DFT results

compound & space group & functional & result \\
\hline
Ba4AlSbO8 & No. 65 & G₀W₀@r²SCAN (with r²SCAN's spin-orbit coupling added) & calculated least direct gap by G0W0 with spin-orbit coupling 5.08 eV; calculated excess of the least direct gap over the band gap by G0W0 with spin-orbit coupling 0.00 eV \\
CdSiF6 & No. 148 & G₀W₀@r²SCAN (with r²SCAN's spin-orbit coupling added) & calculated least direct gap by G0W0 with spin-orbit coupling 10.27 eV; calculated excess of the least direct gap over the band gap by G0W0 with spin-orbit coupling 0.30 eV \\
Ba3Ir(CN)3 & No. 176 & G₀W₀@r²SCAN (with r²SCAN's spin-orbit coupling added) & calculated least direct gap by G0W0 with spin-orbit coupling 2.08 eV; calculated excess of the least direct gap over the band gap by G0W0 with spin-orbit coupling 0.58 eV \\
WMoS4 & No. 51 & G₀W₀@r²SCAN (with r²SCAN's spin-orbit coupling added) & calculated least direct gap by G0W0 with spin-orbit coupling 1.94 eV; calculated excess of the least direct gap over the band gap by G0W0 with spin-orbit coupling 0.48 eV \\
TiPdPb & No. 216 & G₀W₀@r²SCAN (with r²SCAN's spin-orbit coupling added) & calculated least direct gap by G0W0 with spin-orbit coupling 1.19 eV \\
cubic spinel zinc gallate & - & G₀W₀@r²SCAN (with r²SCAN's spin-orbit coupling added) & calculated least direct gap by G0W0 with spin-orbit coupling 5.23 eV; calculated excess of the least direct gap over the band gap by G0W0 with spin-orbit coupling 0.25 eV \\